KLi2Bi (space group Fm-3m)
functional: DFT-r2SCAN
net moment per formula unit: 0.00 μB

HBO2 (space group Iba2)
functional: r2SCAN+rVV10
net moment per formula unit: 0.00 μB

Ba5Mn3Ru2O15 (space group R-3m)
functional: r2SCAN+U
net moment per formula unit: 0.00 μB

tetragonal PdS (palladium monosulfide) (space group No. 131)
functional: DFT-r2SCAN
net moment per formula unit: 0.00 μB

orthorhombic W2CrB2 (space group No. 58)
functional: DFT-PBE
net moment per formula unit: 0.00 μB

Y2Sc4TlPbC2 (space group I4/mmm)
functional: DFT-r2SCAN
net moment per formula unit: 0.00 μB

tetragonal ZrHf2Ta2Co (space group No. 119)
functional: DFT-PBEsol
net moment per formula unit: 0.01 μB

MnNi (space group P4/mmm)
functional: revPBE
remark: in its own antiferromagnetic order
net moment per formula unit: 0.00 μB

cubic Fe22InC6 (space group No. 225)
functional: DFT-PBE
remark: another spin order may be lower
net moment per formula unit: 44.83 μB

tetragonal Cu2GaAlTe4 (space group No. 82)
functional: DFT-HSE06
net moment per formula unit: 0.00 μB

tetragonal Fe2Rh3Au3Al4 (space group No. 139)
functional: DFT-PBEsol
remark: another spin order may be lower
net moment per formula unit: 6.32 μB

orthorhombic NaLiCrO4 (space group No. 24)
functional: DFT-r2SCAN
net moment per formula unit: 0.00 μB

Ca2ZnPtO6 (space group P21/c)
functional: DFT-r2SCAN
net moment per formula unit: 2.0 μB

monoclinic LiMg2InSb4 (space group No. 7)
functional: DFT-r2SCAN
net moment per formula unit: 0.00 μB

monoclinic V2Se (space group No. 12)
functional: DFT-r2SCAN
net moment per formula unit: 0.00 μB

monoclinic Ni4Au2Cu3 (space group No. 12)
functional: DFT-HSE06
remark: another spin order may be lower
net moment per formula unit: 3.77 μB